Calculated properties

| crystal | functional | remark | κ_AF(300 K) [W m-1 K-1] | D_th at 300 K [mm²/s] |
|---|---|---|---|---|
| amorphous Ge29Sb18S53 | r2SCAN+rVV10 | a learned potential made the glass; this method failed its lab check; its conductivities tend to be low | 0.197 | 0.135 |
| a-SiCaON (29.1 at.% Si, 9.2 at.% Ca, 50.6 at.% O and 11.1 at.% N) | r2SCAN+rVV10 | a learned potential made the glass; this method failed its lab check; its conductivities tend to be low | 0.900 | 0.462 |
| amorphous silicon yttrium oxide (Si₀.₇₇Y₀.₂₃O₁.₈₈₅) | r2SCAN+rVV10 | a learned potential made the glass; this method failed its lab check; its conductivities tend to be low | 0.735 | 0.402 |
| amorphous In66Mg29Ge5 oxide | r2SCAN+rVV10 | a learned potential made the glass; this method failed its lab check; its conductivities tend to be low | 0.784 | 0.311 |
| amorphous tantalum magnesium hafnium oxide (Mg/(Ta+Mg+Hf) = 0.37, Hf/(Ta+Mg+Hf) = 0.09) | r2SCAN+rVV10 | a learned potential made the glass; this method failed its lab check; its conductivities tend to be low | 0.789 | 0.323 |
| a-Se-As (37 at.% As, balance Se) | r2SCAN+rVV10 | a learned potential made the glass; this method failed its lab check; its conductivities tend to be low | 0.148 | 0.111 |
| a-SiCaON (29 at.% Si, 13 at.% Ca, 31.9 at.% O and 26.1 at.% N) | r2SCAN+rVV10 | a learned potential made the glass; this method failed its lab check; its conductivities tend to be low | 0.977 | 0.477 |
| amorphous In68Al20Si6Sn6 oxide | r2SCAN+rVV10 | a learned potential made the glass; this method failed its lab check; its conductivities tend to be low | 0.751 | 0.308 |